First-principles data

Formula, Symmetry, Case, Functional, Remark, Result
amorphous Si77Al23 oxide, -, -, DFT-r2SCAN, a learned potential made the glass, static dielectric constant 4.547
monoclinic Cs₄As₂S₅, Cm, -, r2SCAN+rVV10, -, nearest neighbours (As–S) 2.21 Å; nearest neighbours (Cs–S) 3.35 Å
hexagonal Mn₃Ge, -, "Ge 3d core level, reference: germanium, in space group 227", DFT-r2SCAN, -, binding energy from the Fermi level 28.96 eV; binding energy shift -0.40 eV; initial state part of the shift -0.08 eV; screening part of the shift -0.32 eV
monoclinic NaGaW₂O₈, P2/c, -, DFT-r2SCAN, -, volume 11.6 Å³/atom
triclinic La₄Cu₆MnS₁₀, P1̄, -, DFT-r2SCAN, -, mean spins with what they induce (Mn) 5 μB
tetragonal MgRhIn, P4₂/mmc, -, DFT-r2SCAN, -, colour CIELAB (L*) 73; colour CIELAB (a*) 5; colour CIELAB (b*) 12; colour CIELAB (C*) 13
triclinic UPCl₁₀, P1̄, -, r2SCAN+rVV10, -, other spins edge below the valence band top 1.13 eV; other spins edge above the conduction band bottom 0.29 eV
monoclinic Tl₂ThBr₄Cl₂, C2/m, -, r2SCAN+rVV10 shifted to the HSE06 gap, -, onset of direct absorption at 1 per μm 4.51 eV; calculated onset above band gap 0.15 eV; onset of direct absorption at 10 per μm 4.98 eV; direct absorption at 589 nm 0.00 per μm; efficiency of an ideal solar cell 0.5 μm thick by direct absorption 0.0 %
triclinic Ra(AsF₆)₂, P1, -, DFT-HSE06, -, calculated least direct gap 8.04 eV; calculated band gap with spin-orbit coupling 8.01 eV; calculated least direct gap with spin-orbit coupling 8.03 eV
a-Si₀.₆₃Al₀.₂₇B₀.₁O₁.₈₁, -, -, r2SCAN+rVV10, a learned potential made the glass; this method failed its lab check; its conductivities tend to be low, Allen-Feldman thermal conductivity (100 K) 0.434 W/(m K); Allen-Feldman thermal conductivity (150 K) 0.613 W/(m K); Allen-Feldman thermal conductivity (200 K) 0.740 W/(m K); Allen-Feldman thermal conductivity (250 K) 0.832 W/(m K); Allen-Feldman thermal conductivity (400 K) 0.994 W/(m K); Allen-Feldman thermal conductivity (500 K) 1.05 W/(m K)
cubic Ta₃NbCo₈Ga₄, Pm3̄m, ferromagnetic configuration, DFT (LDA), -, magnetic moment 0.32 μB/atom
cubic C (100)/rhombohedral CaGa₂As₂ (101̄4) heterojunction, -, -, r2SCAN+rVV10 with HSE06 band edges, -, valence offset (film less substrate) -1.50 eV; conduction offset (film less substrate) 3.40 eV
Ti3GeO8, C222, electrons, HSE06 + SOC, -, Seebeck coefficient at 300 K (doping 1e+18 per cm³) -562 μV/K; Seebeck coefficient at 300 K (doping 1e+19 per cm³) -366 μV/K; Seebeck coefficient at 300 K (doping 1e+20 per cm³) -182 μV/K; Seebeck coefficient at 300 K (doping 1e+21 per cm³) -44 μV/K
hexagonal Ti₂ZnN (101̄1) surface, P6₃/mmc, "top layer half a layer of N, then Zn", DFT-r2SCAN, -, outer atoms move out from slab middle (N) -0.23 Å
orthorhombic Ba₄Ag₃Ga, Pmm2, -, DFT-r2SCAN, -, mean Bader basin volume (Ba) 34.1 Å³; mean Bader basin volume (Ag) 38.3 Å³; mean Bader basin volume (Ga) 38.0 Å³
tetragonal ZnSnP₂ (100) on top of tetragonal Pb₂ZrTiO₆ (110) [perovskite (100)], -, -, r2SCAN+rVV10, -, work of separation 0.43 J/m²; shortest distance across 2.64 Å; interface dipole -0.59 eV
Sc2Ni3Pt3, Pmmm, -, DFT-r2SCAN, -, "sizes of spin moments (with spin-orbit coupling, Ni) 0.46 μB; net spin moment (with spin-orbit coupling) 1.20 μB per formula unit"
tetragonal InB₄P₃As₂, I4̄m2, -, DFT-HSE06, -, volume 15.5 Å³/atom
monoclinic Fe(SO₄)₂, C2/m, -, r2SCAN+U+rVV10, -, log moment slope with log volume 0.03; hydrostatic bulk modulus 29.1 GPa
hexagonal NiAs (101̄0) on top of cubic BaS (100), -, -, r2SCAN+rVV10, -, shortest distance across 2.44 Å; interface dipole 1.63 eV
orthorhombic YAuSnS₃, Pnma, -, DFT-r2SCAN, -, energy above hull 26 meV/atom; cohesive energy 4.46 eV/atom; density 5.75 g/cm³; formation energy with spin-orbit coupling -1.176 eV/atom
orthorhombic PuSiPO, Pmc2₁, -, DFT-r2SCAN, -, states at Fermi level with spin-orbit coupling 0.60 per eV per atom
tetragonal BaNd₂FeS₅, I4/mcm, -, DFT-r2SCAN, -, highest mode slope 15.6 cm-1/GPa; highest mode Gruneisen parameter 2.39; least Gruneisen parameter of modes from 50 cm-1 0.7; bulk modulus 67 GPa
monoclinic Na₃Mn₂ZrTe₆, C2/m, -, r2SCAN+rVV10, -, formation energy -0.88 eV/atom
TiVMo4, C2/m, -, DFT-r2SCAN, -, states at the Fermi level per eV per atom of its element (Ti 3d) 0.76; states at the Fermi level per eV per atom of its element (V 3d) 0.74; states at the Fermi level per eV per atom of its element (Mo 4d) 0.41
ZrTiNb4Mo6, C2/m, -, DFT-PBEsol, without LO-TO splitting, highest zone-center phonon 257 cm-1
NbPt8, I4/mmm, -, DFT-r2SCAN, -, states at the Fermi level per eV per atom of its element (Nb 4d) 0.28; states at the Fermi level per eV per atom of its element (Pt 5d) 0.87
monoclinic GaAl₂N₃, Cm, valence-band holes, HSE06 + SOC, -, Seebeck coefficient at 900 K (doping 1e+18 per cm³) 797 μV/K; Seebeck coefficient at 900 K (doping 1e+19 per cm³) 599 μV/K; Seebeck coefficient at 900 K (doping 1e+20 per cm³) 401 μV/K; Seebeck coefficient at 900 K (doping 1e+21 per cm³) 208 μV/K
monoclinic LiTa₃O₈, C2/c, "carbon substitutional on oxygen, 8f site, fractional coordinates 0.12, 0.32, 0.08", r2SCAN with HSE06 band edges, -, zero phonon line (hole capture at charge +2) 2.56 eV; relaxation energy (hole capture at charge +2) 1.22 eV; mean phonon energy (hole capture at charge +2) 99 meV; classical barrier to nonradiative capture (hole capture at charge +2) 0.37 eV; emission peak if radiative (hole capture at charge +2) 1.34 eV; emission width at 300 K (hole capture at charge +2) 0.83 eV
Rb3Dy2TmTe6, C2/m, -, r2SCAN+rVV10, 4f levels left out, energy above hull 0.0 meV/atom; density 5.78 g/cm³
rhombohedral HfZr (101̄4) surface, R3̄m, -, r2SCAN+D4, -, surface energy 1.76 J/m2
triclinic MnSb₃(PO₄)₆, P1, -, r2SCAN+U, -, elastic constant (C11) 126 GPa; elastic constant (C12) 31.0 GPa; elastic constant (C13) 53.6 GPa; elastic constant (C22) 126 GPa; elastic constant (C23) 54.7 GPa; elastic constant (C33) 119 GPa